Within r2SCAN+rVV10, BaIn$_2$Se$_2$S$_2$ [Cccm, #66] (at 300 K) is found to have a cutoff frequency for 50% of the phonon heat transport of 30 cm^-1 and a cutoff frequency for 90% of the phonon heat transport of 83 cm^-1.
Within r2SCAN+rVV10, InAlSe3 [Cmc21] (at 300 K) is found to have a cutoff frequency for 50% of the phonon heat transport of 29 cm^-1 and a cutoff frequency for 90% of the phonon heat transport of 101 cm^-1.
Zr$_3$Zn$_3$N [Fd-3m, #227] (at 600 K) was studied in DFT-r2SCAN, where its cutoff frequency for 50% of the phonon heat transport equals 63 cm^-1 and its cutoff frequency for 90% of the phonon heat transport equals 137 cm^-1.
Within r2SCAN+U, ZnCoSi$_2$O$_6$ [C2/c, #15] (at 300 K) is found to have a cutoff frequency for 50% of the phonon heat transport of 68 cm^-1 and a cutoff frequency for 90% of the phonon heat transport of 257 cm^-1.
Ba3YRhO6 [R-3c] (at 600 K) was studied in DFT-r2SCAN, where its cutoff frequency for 50% of the phonon heat transport equals 60 cm^-1 and its cutoff frequency for 90% of the phonon heat transport equals 201 cm^-1.
zircon-type ScAsO4 [I41/amd] (at 600 K) was studied in DFT-r2SCAN, where its cutoff frequency for 50% of the phonon heat transport equals 100 cm^-1 and its cutoff frequency for 90% of the phonon heat transport equals 288 cm^-1.
Ca$_3$Ga$_2$P$_4$ [C2/c, #15] (at 600 K) was studied in DFT-r2SCAN, where its cutoff frequency for 50% of the phonon heat transport equals 48 cm^-1 and its cutoff frequency for 90% of the phonon heat transport equals 173 cm^-1.
MgCrO4 [Cmcm] (at 600 K) was studied in DFT-r2SCAN, where its cutoff frequency for 50% of the phonon heat transport equals 102 cm^-1 and its cutoff frequency for 90% of the phonon heat transport equals 251 cm^-1.
CaAl$_2$As$_2$ [R-3m, #166] (at 600 K) was studied in DFT-r2SCAN, where its cutoff frequency for 50% of the phonon heat transport equals 87 cm^-1 and its cutoff frequency for 90% of the phonon heat transport equals 143 cm^-1.
PtS$_2$ (platinum disulfide) [P6$_3$mc, #186] (at 600 K) was studied in r2SCAN+rVV10, where its cutoff frequency for 50% of the phonon heat transport equals 82 cm^-1 and its cutoff frequency for 90% of the phonon heat transport equals 128 cm^-1.
thortveitite (scandium disilicate) (at 300 K) was studied in DFT-r2SCAN, where its cutoff frequency for 50% of the phonon heat transport equals 90 cm^-1 and its cutoff frequency for 90% of the phonon heat transport equals 305 cm^-1.
Ga$_4$B$_6$O$_{15}$ [R3, #146] (at 300 K) was studied in DFT-r2SCAN, where its cutoff frequency for 50% of the phonon heat transport equals 66 cm^-1 and its cutoff frequency for 90% of the phonon heat transport equals 126 cm^-1.